DFT results

* ordered Cd0.75Zn0.25O in Cmmm, p-type carriers: HSE06 with spin–orbit coupling S at carrier concentration 1e+18 cm⁻³ and T = 600 K 736 μV/K, S at carrier concentration 1e+19 cm⁻³ and T = 600 K 539 μV/K, S at carrier concentration 1e+20 cm⁻³ and T = 600 K 344 μV/K, S at carrier concentration 1e+21 cm⁻³ and T = 600 K 171 μV/K
* BiInS in C2/m, p-type carriers: r2SCAN with spin–orbit coupling (remark: The undoped crystal's own electrons and holes change the coefficient by 10 μV/K or more up to 10¹⁹ per cm³ at 600 K and up to 10¹⁹ at 900 K, and the second set's often at heavier doping and lower temperature too. Those values hang on the gap, and on giving electrons and holes the same relaxation time. r2SCAN usually makes a gap too narrow. HSE06 gives these bands a gap of 0.41 eV) S at carrier concentration 1e+18 cm⁻³ and T = 600 K 116 μV/K, S at carrier concentration 1e+19 cm⁻³ and T = 600 K 342 μV/K, S at carrier concentration 1e+20 cm⁻³ and T = 600 K 179 μV/K, S at carrier concentration 1e+21 cm⁻³ and T = 600 K 35 μV/K
* Ba(BF4)2 in C2/m, holes: HSE06 with spin–orbit coupling (remark: The holes are so heavy that they may hop rather than move in bands, which the calculation assumes) S at carrier concentration 1e+18 cm⁻³ and T = 600 K 880 μV/K, S at carrier concentration 1e+19 cm⁻³ and T = 600 K 682 μV/K, S at carrier concentration 1e+20 cm⁻³ and T = 600 K 483 μV/K, S at carrier concentration 1e+21 cm⁻³ and T = 600 K 287 μV/K
* Zn2InSbO6 in R3, holes: HSE06 with spin–orbit coupling S at carrier concentration 1e+18 cm⁻³ and T = 600 K 854 μV/K, S at carrier concentration 1e+19 cm⁻³ and T = 600 K 656 μV/K, S at carrier concentration 1e+20 cm⁻³ and T = 600 K 458 μV/K, S at carrier concentration 1e+21 cm⁻³ and T = 600 K 260 μV/K
* Ba3O7Ti2 in I4/mmm, conduction electrons: r2SCAN with spin–orbit coupling S at carrier concentration 1e+18 cm⁻³ and T = 600 K -614 μV/K, S at carrier concentration 1e+19 cm⁻³ and T = 600 K -416 μV/K, S at carrier concentration 1e+20 cm⁻³ and T = 600 K -221 μV/K, S at carrier concentration 1e+21 cm⁻³ and T = 600 K -55 μV/K
* AgPtF5 in C2/c, electrons: r2SCAN with spin–orbit coupling (remark: The undoped crystal's own electrons and holes change the coefficient by 10 μV/K or more up to 10¹⁹ per cm³ at 600 K and up to 10²⁰ at 900 K, and the second set's often at heavier doping and lower temperature too. Those values hang on the gap, and on giving electrons and holes the same relaxation time. r2SCAN usually makes a gap too narrow. HSE06 gives these bands a gap of 1.82 eV) S at carrier concentration 1e+18 cm⁻³ and T = 600 K -410 μV/K, S at carrier concentration 1e+19 cm⁻³ and T = 600 K -472 μV/K, S at carrier concentration 1e+20 cm⁻³ and T = 600 K -384 μV/K, S at carrier concentration 1e+21 cm⁻³ and T = 600 K -184 μV/K
* GeSbTe3 in R-3, holes: HSE06 with spin–orbit coupling S at carrier concentration 1e+18 cm⁻³ and T = 600 K 240 μV/K, S at carrier concentration 1e+19 cm⁻³ and T = 600 K 373 μV/K, S at carrier concentration 1e+20 cm⁻³ and T = 600 K 192 μV/K, S at carrier concentration 1e+21 cm⁻³ and T = 600 K 51 μV/K
* OSSb2Se in C2/m, conduction electrons: r2SCAN with spin–orbit coupling S at carrier concentration 1e+18 cm⁻³ and T = 600 K -572 μV/K, S at carrier concentration 1e+19 cm⁻³ and T = 600 K -375 μV/K, S at carrier concentration 1e+20 cm⁻³ and T = 600 K -189 μV/K, S at carrier concentration 1e+21 cm⁻³ and T = 600 K -38 μV/K
* BiNO5Sr in Cm, conduction electrons: HSE06 with spin–orbit coupling S at carrier concentration 1e+18 cm⁻³ and T = 600 K -688 μV/K, S at carrier concentration 1e+19 cm⁻³ and T = 600 K -489 μV/K, S at carrier concentration 1e+20 cm⁻³ and T = 600 K -294 μV/K, S at carrier concentration 1e+21 cm⁻³ and T = 600 K -120 μV/K
* K4OBr2 in I4/mmm, holes: HSE06 with spin–orbit coupling S at carrier concentration 1e+18 cm⁻³ and T = 600 K 775 μV/K, S at carrier concentration 1e+19 cm⁻³ and T = 600 K 576 μV/K, S at carrier concentration 1e+20 cm⁻³ and T = 600 K 378 μV/K, S at carrier concentration 1e+21 cm⁻³ and T = 600 K 180 μV/K
* InMg2N4Sb in Pmn21, conduction electrons: r2SCAN with spin–orbit coupling S at carrier concentration 1e+18 cm⁻³ and T = 600 K -362 μV/K, S at carrier concentration 1e+19 cm⁻³ and T = 600 K -178 μV/K, S at carrier concentration 1e+20 cm⁻³ and T = 600 K -57 μV/K
* Al2GaN3 in Cc, p-type carriers: r2SCAN with spin–orbit coupling S at carrier concentration 1e+18 cm⁻³ and T = 600 K 787 μV/K, S at carrier concentration 1e+19 cm⁻³ and T = 600 K 589 μV/K, S at carrier concentration 1e+20 cm⁻³ and T = 600 K 391 μV/K, S at carrier concentration 1e+21 cm⁻³ and T = 600 K 198 μV/K
* KBa4Sb3O in I4/mcm, electrons: HSE06 with spin–orbit coupling S at carrier concentration 1e+18 cm⁻³ and T = 600 K -737 μV/K, S at carrier concentration 1e+19 cm⁻³ and T = 600 K -538 μV/K, S at carrier concentration 1e+20 cm⁻³ and T = 600 K -339 μV/K, S at carrier concentration 1e+21 cm⁻³ and T = 600 K -131 μV/K
* ordered Ba0.75Ca0.25O in Amm2, conduction electrons: HSE06 with spin–orbit coupling S at carrier concentration 1e+18 cm⁻³ and T = 600 K -580 μV/K, S at carrier concentration 1e+19 cm⁻³ and T = 600 K -384 μV/K, S at carrier concentration 1e+20 cm⁻³ and T = 600 K -205 μV/K, S at carrier concentration 1e+21 cm⁻³ and T = 600 K -88 μV/K
* germanous oxide (GeO) in Pca21, conduction electrons: r2SCAN with spin–orbit coupling S at carrier concentration 1e+18 cm⁻³ and T = 600 K -724 μV/K, S at carrier concentration 1e+19 cm⁻³ and T = 600 K -527 μV/K, S at carrier concentration 1e+20 cm⁻³ and T = 600 K -332 μV/K, S at carrier concentration 1e+21 cm⁻³ and T = 600 K -159 μV/K
* BaGeZn in P63/mmc, p-type carriers: r2SCAN with spin–orbit coupling (remark: The undoped crystal's own electrons and holes change the coefficient by 10 μV/K or more up to 10²¹ per cm³ at 300 K, up to 10²¹ at 600 K and up to 10²¹ at 900 K, and the second set's often at heavier doping and lower temperature too. Those values, of which some even have their sign reversed, hang on the overlap, and on giving electrons and holes the same relaxation time. r2SCAN can close a real gap. HSE06 gives these bands no gap) S at carrier concentration 1e+21 cm⁻³ and T = 600 K 15 μV/K
* sodium zinc orthosilicate (Na2ZnSiO4) in Pc, conduction electrons: HSE06 with spin–orbit coupling S at carrier concentration 1e+18 cm⁻³ and T = 600 K -478 μV/K, S at carrier concentration 1e+19 cm⁻³ and T = 600 K -282 μV/K, S at carrier concentration 1e+20 cm⁻³ and T = 600 K -112 μV/K
* BeCu2GeS4 in I-42m, conduction electrons: r2SCAN with spin–orbit coupling (remark: The undoped crystal's own electrons and holes change the coefficient by 10 μV/K or more up to 10¹⁸ per cm³ at 600 K and up to 10¹⁹ at 900 K, and the second set's often at heavier doping and lower temperature too. Those values hang on the gap, and on giving electrons and holes the same relaxation time. r2SCAN usually makes a gap too narrow. HSE06 gives these bands a gap of 1.53 eV) S at carrier concentration 1e+18 cm⁻³ and T = 600 K -562 μV/K, S at carrier concentration 1e+19 cm⁻³ and T = 600 K -380 μV/K, S at carrier concentration 1e+20 cm⁻³ and T = 600 K -197 μV/K, S at carrier concentration 1e+21 cm⁻³ and T = 600 K -66 μV/K
* Ca3ZnON2 in P4/mmm, holes: r2SCAN with spin–orbit coupling (remark: The undoped crystal's own electrons and holes change the coefficient by 10 μV/K or more up to 10¹⁹ per cm³ at 900 K, and the second set's often at heavier doping and lower temperature too. Those values hang on the gap, and on giving electrons and holes the same relaxation time. r2SCAN usually makes a gap too narrow. HSE06 gives these bands a gap of 1.47 eV) S at carrier concentration 1e+18 cm⁻³ and T = 600 K 647 μV/K, S at carrier concentration 1e+19 cm⁻³ and T = 600 K 456 μV/K, S at carrier concentration 1e+20 cm⁻³ and T = 600 K 262 μV/K, S at carrier concentration 1e+21 cm⁻³ and T = 600 K 88 μV/K
* Ba4Bi3O12Sb in C2/m, p-type carriers: r2SCAN with spin–orbit coupling (remark: The undoped crystal's own electrons and holes change the coefficient by 10 μV/K or more up to 10¹⁸ per cm³ at 900 K, and the second set's often at heavier doping and lower temperature too. Those values hang on the gap, and on giving electrons and holes the same relaxation time. r2SCAN usually makes a gap too narrow. HSE06 gives these bands a gap of 1.33 eV) S at carrier concentration 1e+18 cm⁻³ and T = 600 K 693 μV/K, S at carrier concentration 1e+19 cm⁻³ and T = 600 K 496 μV/K, S at carrier concentration 1e+20 cm⁻³ and T = 600 K 298 μV/K, S at carrier concentration 1e+21 cm⁻³ and T = 600 K 105 μV/K
* AsCuGa2Se2 in I-4m2, conduction electrons: HSE06 with spin–orbit coupling S at carrier concentration 1e+18 cm⁻³ and T = 600 K -289 μV/K, S at carrier concentration 1e+19 cm⁻³ and T = 600 K -123 μV/K
* BiB2O4F in P32, electrons: r2SCAN with spin–orbit coupling S at carrier concentration 1e+18 cm⁻³ and T = 600 K -747 μV/K, S at carrier concentration 1e+19 cm⁻³ and T = 600 K -548 μV/K, S at carrier concentration 1e+20 cm⁻³ and T = 600 K -350 μV/K, S at carrier concentration 1e+21 cm⁻³ and T = 600 K -152 μV/K
* Al3Na7O8 in P-1, conduction electrons: r2SCAN with spin–orbit coupling S at carrier concentration 1e+18 cm⁻³ and T = 600 K -478 μV/K, S at carrier concentration 1e+19 cm⁻³ and T = 600 K -282 μV/K, S at carrier concentration 1e+20 cm⁻³ and T = 600 K -114 μV/K
* rhombohedral diantimony tritelluride, conduction electrons: HSE06 with spin–orbit coupling S at carrier concentration 1e+19 cm⁻³ and T = 600 K -166 μV/K, S at carrier concentration 1e+20 cm⁻³ and T = 600 K -103 μV/K
* cubic cadmium monosulfide in F-43m, p-type carriers: HSE06 with spin–orbit coupling S at carrier concentration 1e+18 cm⁻³ and T = 600 K 684 μV/K, S at carrier concentration 1e+19 cm⁻³ and T = 600 K 486 μV/K, S at carrier concentration 1e+20 cm⁻³ and T = 600 K 292 μV/K, S at carrier concentration 1e+21 cm⁻³ and T = 600 K 122 μV/K
* ordered CdTe0.5S0.5 in R3m, conduction electrons: HSE06 with spin–orbit coupling S at carrier concentration 1e+18 cm⁻³ and T = 600 K -332 μV/K, S at carrier concentration 1e+19 cm⁻³ and T = 600 K -155 μV/K, S at carrier concentration 1e+20 cm⁻³ and T = 600 K -52 μV/K
* barium hexafluorophosphate (Ba(PF6)2) in P-4m2, p-type carriers: r2SCAN with spin–orbit coupling (remark: The holes are so heavy that they may hop rather than move in bands, which the calculation assumes) S at carrier concentration 1e+18 cm⁻³ and T = 600 K 855 μV/K, S at carrier concentration 1e+19 cm⁻³ and T = 600 K 657 μV/K, S at carrier concentration 1e+20 cm⁻³ and T = 600 K 458 μV/K, S at carrier concentration 1e+21 cm⁻³ and T = 600 K 258 μV/K
* Au2BaGeS3Se in P1, p-type carriers: r2SCAN with spin–orbit coupling (remark: The undoped crystal's own electrons and holes change the coefficient by 10 μV/K or more up to 10¹⁸ per cm³ at 900 K, and the second set's often at heavier doping and lower temperature too. Those values hang on the gap, and on giving electrons and holes the same relaxation time. r2SCAN usually makes a gap too narrow. HSE06 gives these bands a gap of 1.44 eV) S at carrier concentration 1e+18 cm⁻³ and T = 600 K 524 μV/K, S at carrier concentration 1e+19 cm⁻³ and T = 600 K 327 μV/K, S at carrier concentration 1e+20 cm⁻³ and T = 600 K 145 μV/K, S at carrier concentration 1e+21 cm⁻³ and T = 600 K 36 μV/K
* magnesium iodate (Mg(IO3)2) in P21, p-type carriers: r2SCAN with spin–orbit coupling (remark: The holes are so heavy that they may hop rather than move in bands, which the calculation assumes) S at carrier concentration 1e+18 cm⁻³ and T = 600 K 821 μV/K, S at carrier concentration 1e+19 cm⁻³ and T = 600 K 623 μV/K, S at carrier concentration 1e+20 cm⁻³ and T = 600 K 425 μV/K, S at carrier concentration 1e+21 cm⁻³ and T = 600 K 232 μV/K
* magnesium orthostannate (Mg2SnO4) in Pbam, conduction electrons: HSE06 with spin–orbit coupling S at carrier concentration 1e+18 cm⁻³ and T = 600 K -441 μV/K, S at carrier concentration 1e+19 cm⁻³ and T = 600 K -248 μV/K, S at carrier concentration 1e+20 cm⁻³ and T = 600 K -89 μV/K
* B4La5N9 in Pbcm, conduction electrons: r2SCAN with spin–orbit coupling S at carrier concentration 1e+18 cm⁻³ and T = 600 K -673 μV/K, S at carrier concentration 1e+19 cm⁻³ and T = 600 K -475 μV/K, S at carrier concentration 1e+20 cm⁻³ and T = 600 K -278 μV/K, S at carrier concentration 1e+21 cm⁻³ and T = 600 K -96 μV/K
* fergusonite lutetium orthoniobate in C2/c, conduction electrons: HSE06 with spin–orbit coupling S at carrier concentration 1e+18 cm⁻³ and T = 600 K -788 μV/K, S at carrier concentration 1e+19 cm⁻³ and T = 600 K -590 μV/K, S at carrier concentration 1e+20 cm⁻³ and T = 600 K -393 μV/K, S at carrier concentration 1e+21 cm⁻³ and T = 600 K -204 μV/K